| Compound | Symmetry | System | Theory | E$_f$(q = +1, E$_F$ = E$_{VBM}$) [eV] | E$_f$(q = 0, E$_F$ = E$_{VBM}$) [eV] |
|---|---|---|---|---|---|
| CaZn$_2$As$_2$ | P$\bar{3}$m1 | ytterbium replacing calcium, in the growth that favours it most | r2SCAN with HSE06 band edges | -0.76 | 0.05 |